Crystal & Space group & Theory & Result \\
\hline
matlockite (PbFCl) & - & r²SCAN & cell volume V (6 atoms) 122.3 Å³ \\
Nb7Cr3 & C2/m & PBEsol & cell volume V 312.6 Å³; number of formula units Z 2 \\
CaTlBr3 & Cmcm & r2SCAN+rVV10 & cell volume V (Z = 4) 634.6 Å³ \\
Mo2W3Ta2 & R-3m & EAM (force field) & cell volume V (hexagonal axes, 21 atoms) 343.5 Å³ \\